DFT results

When an orthorhombic Pd-Ni compound Pd₂Ni(110) slab (Immm, no. 71) (10.8 Å thick layer) is calculated with DFT-HSE06, the calculated energy band gap is 0.00 eV.
When orthorhombic CSi₁₃ (Imm2, no. 44) is calculated with AM05, the compression modulus is 95 GPa.
When tetragonal Sr₂MnNbO₆ (strontium manganese niobium oxide) (I4/m, no. 87) is calculated with DFT-r2SCAN, the average volume per atom is 12.5 A^3/atom.
We ran DFT-r2SCAN on Y3RhIr2In2Sn (Amm2) and found that its EFG Vzz (Rh) is 6.00 ×10²¹ V/m², its Rh quadrupolar asymmetry parameter ηQ is 0.17, its EFG Vzz (In) is -2.63 ×10²¹ V/m², its In quadrupolar asymmetry parameter ηQ is 0.24, its magnitude of CQ(In) is 49.1 MHz and its highest nuclear quadrupole resonance frequency of indium is 8.14 MHz.